Computed values

According to r2SCAN meta-GGA, the (001) surface of intermetallic Ti$_{5}$Co$_{6}$Ni (space group Immm, no. 71) (5.9 Å film) has a mean nearest-neighbor separation of 2.400 Å, a film thickness (nucleus to nucleus) of 4.410 Å and a minimum interatomic distance of 2.334 Å.
At the r2SCAN+D3(BJ) level, Bi$_{3}$SbS$_{3}$Te$_{3}$ (space group Pm, no. 6) (-2.4% uniaxial strain along [010], other dimensions held) shows a mean nearest-neighbor separation of 2.886 Å, a shortest Sb–neighbor distance in the first coordination shell of 2.671 Å and a maximum first-shell Sb–neighbour separation r$_{max}$ of 2.969 Å.
At the r2SCAN meta-GGA level, palladium indium mercury selenide (Pd$_{10}$InHgSe$_{2}$) (space group I4/mmm, no. 139) (+2% biaxial strain in the (001) plane, other dimensions held) shows a mean nearest-neighbor separation of 2.665 Å, a shortest Pd–neighbor distance in the first coordination shell of 2.582 Å and a maximum first-shell Pd–neighbour separation r$_{max}$ of 3.096 Å.
At the r2SCAN meta-GGA level, the (010) surface of Bi$_{4}$S$_{5}$Se (space group C2/m, no. 12) (6.1 Å film) shows a mean nearest-neighbor separation of 2.590 Å, a film thickness (nucleus to nucleus) of 6.285 Å and a minimum interatomic distance of 2.511 Å.
At the r2SCAN meta-GGA level, Hf3ZrO2Te2 (space group P3m1) (on the lattice of Hf3ZrC2Te2) shows a mean nearest-neighbor separation of 2.479 Å and a mean distance d$_{avg}$ of the 6 nearest atoms from the O site of 2.324 Å.
According to r2SCAN meta-GGA, a sheet of Pt2SSe3 has a mean nearest-neighbor separation of 2.455 Å, a vertical height h between the lowest and highest atoms of 2.710 Å, an a-axis length of 3.660 Å, a unit-cell parameter b of 6.339 Å and a mean distance d$_{avg}$ of the 6 nearest atoms from the Pt site of 2.482 Å.
At the r2SCAN meta-GGA level, intermetallic MoCu$_{5}$ (space group Cmmm, no. 65) (on the lattice of MoNi5) shows a mean nearest-neighbor separation of 2.468 Å and a mean distance d$_{avg}$ of the 12 nearest atoms from the Cu site of 2.508 Å.
According to r2SCAN+rVV10, copper lead magnesium oxide (CuPbMg$_{2}$O$_{4}$) (space group Pmm2, no. 25) (on the lattice of CdPbMg2O4) has a mean nearest-neighbor separation of 2.062 Å and a mean distance d$_{avg}$ of the 4 nearest atoms from the Cu site of 2.033 Å.
At the r2SCAN meta-GGA level, intermetallic Ta$_{3}$FeRh$_{2}$ (space group P4/mmm, no. 123) (on the lattice of Hf3FeRh2) shows a mean nearest-neighbor separation of 2.760 Å and a mean distance d$_{avg}$ of the 14 nearest atoms from the Ta site of 2.980 Å.
According to rev-vdW-DF2, Sn$_{2}$S$_{3}$Te (space group P3m1, no. 156) (+3% uniaxial strain along [1-100], other dimensions held) has a mean nearest-neighbor separation of 2.679 Å, a shortest Te–neighbor distance in the first coordination shell of 2.944 Å and a maximum first-shell Te–neighbour separation r$_{max}$ of 2.955 Å.
According to r2SCAN meta-GGA, the (110) surface of intermetallic La$_{5}$Ag$_{4}$Cu (space group P4/mmm, no. 123) (10.4 Å film) has a mean nearest-neighbor separation of 3.076 Å, a film thickness (nucleus to nucleus) of 8.328 Å and a minimum interatomic distance of 2.925 Å.
At the r2SCAN meta-GGA level, B5N4As (space group I-4) (on the lattice of B5N4P) shows a mean nearest-neighbor separation of 1.613 Å and a mean distance d$_{avg}$ of the 4 nearest atoms from the As site of 1.887 Å.
According to r2SCAN meta-GGA, the (010) surface of ruthenium platinum oxide (RuPtO$_{4}$) (space group P2$_{1}$/c, no. 14) (6.7 Å film) has a mean nearest-neighbor separation of 1.925 Å, a film thickness (nucleus to nucleus) of 6.428 Å and a minimum interatomic distance of 1.859 Å.
According to HSE06 hybrid DFT, sinoite (Si$_{2}$N$_{2}$O) (+3.6% shear strain between [100] and [010]) has a mean nearest-neighbor separation of 1.661 Å, a shortest O–neighbor distance in the first coordination shell of 1.622 Å and a maximum first-shell O–neighbour separation r$_{max}$ of 1.623 Å.
At the r2SCAN meta-GGA level, the (11$\bar{2}$0) surface of PdAs$_{2}$O$_{6}$ (space group P$\bar{3}$1m, no. 162) (4.9 Å film) shows a mean nearest-neighbor separation of 1.777 Å, a film thickness (nucleus to nucleus) of 4.640 Å and a minimum interatomic distance of 1.690 Å.
According to r2SCAN meta-GGA, the (010) surface of tantalum ruthenium silicide (TaRuSi) (space group P2$_{1}$/m, no. 11) (3.7 Å film) has a mean nearest-neighbor separation of 2.445 Å, a film thickness (nucleus to nucleus) of 3.427 Å and a minimum interatomic distance of 2.411 Å.